Calculated properties

## TlSc4Se3 (Cmmm, #65)
r2SCAN meta-GGA results
D_calc: 5.95 g/cm³
energy above the convex hull of competing phases: 50 meV/atom
energy of cohesion: 4.64 eV per atom
total density of states (TDOS) at E_F: 0.49 per eV per atom

## BaAgCuSe2 (Cmme, #67)
r2SCAN+rVV10 results
remark: elastically unstable
D_calc: 6.48 g/cm³

## HfZnGa2 (P4/mmm, #123)
r2SCAN meta-GGA results
D_calc: 9.84 g/cm³
energy above the convex hull of competing phases: -5 meV/atom
energy of cohesion: 3.80 eV per atom
total density of states (TDOS) at E_F: 0.23 per eV per atom

## Ti5W3In2 (Pmmm, #47)
r2SCAN meta-GGA results
D_calc: 9.84 g/cm³
energy above the convex hull of competing phases: 13 meV/atom
energy of cohesion: 5.39 eV per atom
total density of states (TDOS) at E_F: 0.59 per eV per atom

## KNi2CoO6 (C2/m, #12)
r2SCAN+U results
D_calc: 4.03 g/cm³
energy above the convex hull of competing phases: -29 meV/atom

## amorphous Co75B12Mo8Ga5
r2SCAN meta-GGA results
remark: a learned potential made the glass
material density: 8.721 g/cm³
average CN: 12.205
average bond length: 2.477 Å
formation energy: 0.088 eV per atom

## BaIr5B3 (C2/c, #15)
r2SCAN meta-GGA results
D_calc: 13.38 g/cm³
energy above the convex hull of competing phases: 75 meV/atom
energy of cohesion: 6.58 eV per atom
total density of states (TDOS) at E_F: 0.64 per eV per atom

## alpha-BiTaO4
r2SCAN+rVV10 results
D_calc: 9.19 g/cm³
energy above the convex hull of competing phases: -32 meV/atom
energy of cohesion: 6.19 eV per atom
experimental value: BiTaO4 (phase not stated): density = 9.149 g/cm³ (from XRD lattice parameters)

## K8As2Te (R-3m, #166)
r2SCAN+rVV10 results
D_calc: 2.30 g/cm³
energy above the convex hull of competing phases: 10 meV/atom
energy of cohesion: 2.11 eV per atom

## C2H6SeSCl2 (Cm, #8)
r2SCAN+rVV10 results
D_calc: 2.10 g/cm³
energy above the convex hull of competing phases: 61 meV/atom
energy of cohesion: 3.40 eV per atom

## La6Ge2N (P21/c)
r2SCAN meta-GGA results
D_calc: 6.15 g/cm³

## Ca2Mg4NiSe7 (R-3m)
r2SCAN meta-GGA results
D_calc: 4.37 g/cm³
energy above the convex hull of competing phases: 67 meV/atom
energy of cohesion: 3.87 eV per atom

## La2Th3Sn3B (P63/mcm, #193)
r2SCAN meta-GGA results
D_calc: 8.42 g/cm³
energy above the convex hull of competing phases: 23 meV/atom
energy of cohesion: 5.31 eV per atom
total density of states (TDOS) at E_F: 0.50 per eV per atom

## Nd3Ni2Sn7 (Cmmm, #65)
r2SCAN meta-GGA results
D_calc: 7.96 g/cm³
energy above the convex hull of competing phases: 21 meV/atom
total density of states (TDOS) at E_F: 0.29 per eV per atom

## Ba2Pd4ZnSb3 (P-4m2, #115)
r2SCAN meta-GGA results
D_calc: 7.95 g/cm³

## Ag2Au6Al (Immm)
r2SCAN meta-GGA results
D_calc: 15.33 g/cm³
average nearest-neighbor distance ⟨d_NN⟩: 2.841 Å
unit-cell parameter a: 4.000 Å
unit cell dimension b: 8.745 Å
cell parameter along the c axis: 8.821 Å
average distance between Ag and its 12 nearest neighbours: 2.906 Å

## amorphous Ta2O5-TeO2 (27.6 mol% TeO2, balance Ta2O5)
r2SCAN+rVV10 results
remark: a learned potential made the glass
material density: 7.201 g/cm³
Young modulus: 88.491 GPa
average cation CN: 5.337
average bond length: 1.952 Å
formation energy: -2.748 eV per atom

## Zr3Ti2NbO (Fd-3m, #227)
r2SCAN meta-GGA results
D_calc: 6.51 g/cm³
energy above the convex hull of competing phases: 53 meV/atom
energy of cohesion: 5.94 eV per atom
total density of states (TDOS) at E_F: 1.08 per eV per atom

## Al2TaAsO8 (Cmmm, #65)
r2SCAN meta-GGA results
D_calc: 6.294 g/cm³
average nearest-neighbor distance ⟨d_NN⟩: 1.870 Å
unit-cell parameter a: 6.203 Å
unit cell dimension b: 6.358 Å
cell parameter along the c axis: 5.858 Å
mean bond length between the Al site and its 6 nearest neighbours: 1.915 Å

## amorphous B2O3/Al2O3-doped SiO2 (6 mol% B2O3 and 3.8 mol% Al2O3)
r2SCAN+rVV10 results
remark: a learned potential made the glass
material density: 2.196 g/cm³
Young modulus: 61.875 GPa
average cation CN: 3.897
average bond length: 1.606 Å
formation energy: -2.935 eV per atom

## V3MoO6 (R3, #146)
r2SCAN+U results
D_calc: 5.40 g/cm³
energy above the convex hull of competing phases: 14 meV/atom

## LaCuW2O8 (P-1)
r2SCAN meta-GGA results
D_calc: 7.10 g/cm³
energy above the convex hull of competing phases: 11 meV/atom
energy of cohesion: 6.33 eV per atom

## LuCuS2 (P3m1, #156)
r2SCAN meta-GGA results
D_calc: 6.49 g/cm³
energy above the convex hull of competing phases: -19 meV/atom
energy of cohesion: 5.09 eV per atom

## Sb2PBi (I-42d, #122)
r2SCAN meta-GGA results
D_calc: 7.552 g/cm³
average nearest-neighbor distance ⟨d_NN⟩: 2.914 Å
unit-cell parameter a: 8.267 Å
cell parameter along the c axis: 6.222 Å
mean bond length between the Sb site and its 4 nearest neighbours: 3.002 Å